Simulation summary

GGA-PBEsol run on tetragonal NaTbO2 (space group I41/amd, No. 141) finished: cell volume V (16 atoms) = 218.2 Å³